First-principles data

compound, symmetry, theory, result
cesium rhenium fluoride CsReF₆, R3̄, r²SCAN, "volume of the unit cell (hexagonal axes, Z = 3) 442.6 Å³"
SrSi₂O₂N₂, Cmc2₁, r²SCAN, volume of the unit cell 345.8 Å³; number of atoms in the cell 28
Ba2RuRhSn2, P-4m2, PBEsol, volume of the unit cell (6 atoms) 167.0 Å³
Ca₂SnGeO₆, I4/m, rigid-ion Morse (force field), volume of the unit cell 229.4 Å³; number of formula units Z 2; volume per atom 11.47 Å³
PdAu₂Fe₄ intermetallic, Cmmm, PBEsol, volume of the unit cell 193.8 Å³; number of formula units Z 2
ordered Hf₀.₅Ti₁.₅N, Pmn2₁, r²SCAN, volume of the unit cell 156.8 Å³; number of atoms in the cell 12; volume per atom 13.07 Å³
C₁₀H₆Ga₂F₄N₄, C2/m, rVV10, volume of the unit cell (52 atoms) 614.2 Å³; volume per atom 11.81 Å³
lutetium silver oxide LuAgO₂, P6₃/mmc, MACE-MPA-0 (machine-learned potential), volume of the unit cell (Z = 2) 126.7 Å³
TaIr₇ intermetallic, Fm3̄m, PBEsol, volume of the unit cell (Z = 4) 459.3 Å³
BaLa₂Co intermetallic, R3m, HSE06, volume of the unit cell (hexagonal axes) 454.4 Å³; number of formula units Z 3
Y₃Ni₆Zn₂ intermetallic, Im3̄m, r²SCAN, volume of the unit cell (44 atoms) 690.4 Å³; volume per atom 15.69 Å³
lutetium indium selenide LuInSe₂, Amm2, r²SCAN, volume of the unit cell (8 atoms) 189.1 Å³
strontium sulfide SrS₃, P4̄2₁m, MACE-MPA-0 (machine-learned potential), volume of the unit cell 189.6 Å³; number of atoms in the cell 8
Ti5Cr, P4/mmm, PET-OMat-S (machine-learned potential), volume of the unit cell (Z = 1) 97.80 Å³
lithium scandium zirconium selenide Li₂Sc₂ZrSe₆, C2/m, r²SCAN, volume of the unit cell 496.1 Å³; number of formula units Z 2
barium lead germanide Ba₂PbGe, C2, HSE06, volume of the unit cell (8 atoms) 300.5 Å³
scandium copper silicide Sc₂CuSi₃, Fmmm, r²SCAN, volume of the unit cell (Z = 8) 788.6 Å³
HfNiCuAl intermetallic, P3̄m1, PET-OMat-S (machine-learned potential), volume of the unit cell (Z = 2) 118.4 Å³
ordered Sn₀.₂₅Ge₀.₇₅, Cm, GFN1-xTB (tight binding), volume of the unit cell (8 atoms) 209.5 Å³
AlB3P3As, Pm, r²SCAN, volume of the unit cell 114.3 Å³; number of atoms in the cell 8; volume per atom 14.29 Å³
Sr5Sn2As6, Pbam, r2SCAN+rVV10, volume of the unit cell 748.5 Å³; number of atoms in the cell 26
AlB₂As₃, P3m1, LDA, volume of the unit cell 96.58 Å³; number of atoms in the cell 6
magnesium zinc molybdenum oxide MgZnMo₂O₈, P2, PET-OMat-S (machine-learned potential), volume of the unit cell 135.4 Å³; number of atoms in the cell 12
CaAg₂Ga₃ intermetallic, C2/m, r²SCAN, volume of the unit cell 465.8 Å³; number of atoms in the cell 24